First-principles data

Within DFT-r2SCAN, Ca2NiCoN2 (Pmmm) is found to have a distance to the next valence band of its spin of 0.03 eV. B5CoO10Y (#14) was studied in r2SCAN+U, where its distance to the next valence band of its spin equals 0.00 eV and its distance to the valence top of the other spin equals 0.10 eV. Within r2SCAN+U+rVV10, BeBr8Fe2 (#1) is found to have a distance to the next valence band of its spin of 0.03 eV. Within r2SCAN+U, Co2F9K3Tl (#164) is found to have a distance to the next valence band of its spin of 0.42 eV. CdO4V2 (#88) was studied in r2SCAN+U, where its distance to the next valence band of its spin equals 0.01 eV. Within r2SCAN+rVV10, Cl14K6Tl3 (#143) is found to have a distance to the next valence band of its spin of 1.84 eV. Within r2SCAN+U, GaMoO4 (#109) is found to have a distance to the next valence band of its spin of 0.47 eV. Within r2SCAN+rVV10, NpI2Br2 (P2/m) is found to have a distance to the next valence band of its spin of 0.02 eV. Within DFT-r2SCAN, Co3CrMg2S8 (#166) is found to have a distance to the next valence band of its spin of 0.01 eV. β-ferric molybdate was studied in r2SCAN+U, where its distance to the next valence band of its spin equals 0.00 eV. MnO8P2Sr (#12) was studied in r2SCAN+U, where its distance to the next valence band of its spin equals 0.04 eV. F12KLi3Mn4 (#204) was studied in r2SCAN+U, where its distance to the next valence band of its spin equals 0.00 eV. Within DFT-r2SCAN, Ba4O12Ru3Y (#8) is found to have a distance to the next valence band of its spin of 0.23 eV. F6PbU (#225) was studied in r2SCAN+U, where its distance to the next valence band of its spin equals 0.16 eV and its distance to the valence top of the other spin equals 2.33 eV. Within DFT-r2SCAN, Cu2LaO4 (#15) is found to have a distance to the next valence band of its spin of 0.71 eV. Li2CeCmMo4O16 (P-4) was studied in r2SCAN+U, where its distance to the next valence band of its spin equals 2.13 eV and its distance to the valence top of the other spin equals 2.78 eV. Within DFT-r2SCAN, RbRu(HF2)F4 (P1) is found to have a distance to the next valence band of its spin of 0.67 eV. Within r2SCAN+U, TlNiCo3O8 (C2/m) is found to have a distance to the next valence band of its spin of 0.02 eV. A-site-ordered perovskite Cu3Fe4GdO12 was studied in r2SCAN+U, where its distance to the next valence band of its spin equals 0.00 eV. MnSO4 (Cmcm) was studied in r2SCAN+U, where its distance to the next valence band of its spin equals 0.04 eV. Na2Pb3PuSe6 (#12) was studied in r2SCAN+rVV10, where its distance to the next valence band of its spin equals 0.11 eV. Br3CsTi (#12) was studied in r2SCAN+U+rVV10, where its distance to the next valence band of its spin equals 0.01 eV. Within r2SCAN+U, CeCoO8P2 (#12) is found to have a distance to the next valence band of its spin of 0.03 eV. Within DFT-r2SCAN, Y2Ag2NpS6 (C2/m) is found to have a distance to the next valence band of its spin of 0.01 eV.